At the PBEsol+DMFT level, V2CN in Amm2 shows a Sommerfeld parameter γ of 4.364 mJ/(mol K²).
According to PBEsol+DMFT, Co7Pd in P-6m2 (+1% isotropic strain within the (10-10) plane) has a Sommerfeld parameter γ of 138.80 mJ/(mol K²).
According to PBEsol+DMFT, the (10-10) surface plane of Ir2Ti3Zn3 in P-62m (t_film = 12.0 Å) has a Sommerfeld parameter γ of 11.648 mJ/(mol K²).
According to PBEsol+DMFT, ordered Nb0.25Ta0.75 in Immm (under an applied pressure of 8 GPa) has a Sommerfeld parameter γ of 2.993 mJ/(mol K²).
According to PBEsol+DMFT, PdPt2F9 in P321 has a Sommerfeld parameter γ of 32.65 mJ/(mol K²).
According to PBEsol+DMFT, CTaTiZn in R3m has a Sommerfeld parameter γ of 7.456 mJ/(mol K²).
At the PBEsol+DMFT level, the (110) surface plane of CrO4Sc in I41/amd (t_film = 4.8 Å) shows a Sommerfeld parameter γ of 35.724 mJ/(mol K²).
At the PBEsol+DMFT level, MoSi2-type Ti2Pd in I4/mmm (-4.5% biaxial strain in the (100) plane) shows a Sommerfeld parameter γ of 6.915 mJ/(mol K²).
According to PBEsol+DMFT, OPb2Ti6 in P-3m1 has a Sommerfeld parameter γ of 31.698 mJ/(mol K²).
At the PBEsol+DMFT level, CrFeTa2 in P42/mmc shows a Sommerfeld parameter γ of 10.964 mJ/(mol K²).
According to PBEsol+DMFT, Pd6AuAg in P4/mmm has a Sommerfeld parameter γ of 23.544 mJ/(mol K²).
At the PBEsol+DMFT level, AuBa2CoN in P4/mmm (under an applied pressure of 3 GPa) shows a Sommerfeld parameter γ of 15.210 mJ/(mol K²).